Calculated properties

Formula, Space group, Case, Functional, Result
cubic F1 I3 Rb4, "Pm-3m, No. 221", -, WC, computed band gap 3.6 eV
trigonal I3 K1 Na2 O9, "P3c1, No. 158", -, r²SCAN, volume 17 Å³ per atom
triclinic Cr3 O6 Ti1, "P1, No. 1", "gap: HSE06, wavelength: 589, thickness: 500", "r2SCAN+U with independent particles and HSE06's gap, at long wavelengths", zero-frequency IPA refractive index n(0) 2.37; IPA birefringence Δn(0) in the static limit 0.114
tetragonal Au1 Cs2 Cu1 I6, "I4/mmm, No. 139", -, r²SCAN, magnetization M 0.0 μ_B/atom
trigonal Cl1 P1 Si1, "P3m1, No. 156", -, r2SCAN+rVV10, mass density 2.32 g/cm3; formation energy ΔE_cp relative to the most competing phases 17 meV per atom; atomization energy per atom 3.93 eV per atom
NaLi4Sb4, Immm, -, r2SCAN+rVV10, mass density 4.62 g/cm3; formation energy ΔE_cp relative to the most competing phases 63 meV per atom; atomization energy per atom 2.56 eV per atom; total DOS at the Fermi energy 0.19 per eV per atom
hexagonal C1 In1 Sc1 Ta1, "P-6m2, No. 187", "neutral oxygen at an interstitial site, 32-atom cell", GGA-PBEsol, largest displacement magnitude among host-lattice atoms 0.413 Å
monoclinic Ba1 O5 Pb1 W1, "C2/m, No. 12", -, r²SCAN, volume 18 Å³ per atom
MoSeTe, Pmn21, "sheet, 4 layers", r2SCAN+D3(BJ), cleavage energy 0.4 J/m2
monoclinic Ca2 O6 Pd1 Ti1, "C2/m, No. 12", -, r²SCAN, formation energy per atom -2.5 eV per atom
BaBi2Po7, R-3m, -, r2SCAN+rVV10, formation energy per atom -0.4 eV per atom
tetragonal O4 Pd1 U1, "I4/mmm, No. 139", no spin, r2SCAN+rVV10, mass density 8.71 g/cm3; atomization energy per atom 5.86 eV per atom; total DOS at the Fermi energy 0.223 per eV per atom